paracostibite CoSbS was studied in r2SCAN meta-GGA, where its phonon-induced slope of E_g(T) at room temperature without thermal expansion equals -0.25 meV/K, its electron-phonon zero-point renormalization of the band gap (fixed lattice) equals -46 meV and its fixed-lattice el-ph ΔE_g(300 K) including ZPR equals -95 meV. Within r2SCAN+rVV10, Cd4MnTe5 (I-4) is found to have a conduction-band effective mass parallel to the ab plane of 0.16 m_0 and an electron effective mass along c of 0.17 m_0. Within HSE06 hybrid DFT, orthorhombic CsRb2CuCl5 (Ibam, no. 72) is found to have a calculated band gap E_g of 2.3 eV. Within r2SCAN meta-GGA, tetragonal Cd2SSe (I41/amd, no. 141) (+1.5% (001) biaxial strain) is found to have a (001) out-of-plane strain of -1.136 %. tetragonal Y2PtAg (P4/mmm, no. 123) was studied in PET-OMAD-S (machine-learned potential), where its C44 equals 39.14 GPa, its Poisson's ratio (Voigt–Reuss–Hill average) equals 0.330, its longitudinal wave speed c_L in a polycrystal equals 3.791 km/s, its isotropic aggregate V_S equals 1.912 km/s and its elastic-constant Debye temperature T_D equals 228.8 K. Within r2SCAN+rVV10 shifted to the HSE06 gap, orthorhombic Rb2LiCuCl4 (Fddd, no. 70) is found to have a photon energy at which the direct absorption coefficient reaches 1 μm⁻¹ of 4.54 eV, a calculated onset–gap separation (E_onset − E_gap) of 0.27 eV, a photon energy at which the direct absorption coefficient reaches 10 μm⁻¹ of 6.19 eV, a direct-transition absorption coefficient α(589 nm) of 0.00 per μm and a theoretical maximum power conversion efficiency of a 0.5 μm thick solar cell from direct absorption of 0.0 %. Within r2SCAN + SOC, orthorhombic Na2Cu(OH)4 (Pna21, no. 33) is found to have a spin magnetisation of 0.12 T. LuScS2Br2 (Pmm2) was studied in HSE06 hybrid DFT, where its calculated band gap E_g equals 3.2 eV.